First-principles data

We ran B3LYP on FeB-type YNi and found that its conventional cell volume is 163.8 Å³ and its number of formula units Z is 4.

We ran r2SCAN on ordered Hg0.5Zn0.5S0.75Se0.25 (space group P3m1) and found that its conventional cell volume (8 atoms) is 187.9 Å³.

We ran r²SCAN+rVV10 on Rh7Ga2As3 (space group R-3m) and found that its conventional cell volume (hexagonal axes, 36 atoms) is 530.3 Å³.

When PbHgSSe (space group P3m1) is calculated with PBE, the conventional cell volume (12 atoms) is 402.3 Å³ and the volume per atom is 33.52 Å³.